Simulation summary

[HSE06 hybrid DFT] FeScF5 in #14: sizes of the largest moments within atomic spheres (Fe) = 3.40 μB
[HSE06 hybrid DFT] CaCo(SO4)2 in #12: sizes of the largest moments within atomic spheres (Co) = 2.63 μB
[HSE06 hybrid DFT] C26H22Cl2IrN6 in P-1: sizes of the largest moments within atomic spheres (N) = 0.10 μB
[HSE06 hybrid DFT] scandium monoselenide (ScSe) in #187: sizes of the largest moments within atomic spheres (Sc) = 0.48 μB
[HSE06 hybrid DFT] TlCeIn2Br6 in #146: sizes of the largest moments within atomic spheres (Ce) = 0.99 μB
[HSE06 hybrid DFT] CsNiMnCl6 in C2: sizes of the largest moments within atomic spheres (Mn) = 3.76 μB, sizes of the largest moments within atomic spheres (Ni) = 1.69 μB
[HSE06 hybrid DFT] Eu2Co(BO3)2 in #12: sizes of the largest moments within atomic spheres (Eu) = 6.79 μB, sizes of the largest moments within atomic spheres (Co) = 2.62 μB
[HSE06 hybrid DFT] KCuRhBr6 in C2: sizes of the largest moments within atomic spheres (Cu) = 0.62 μB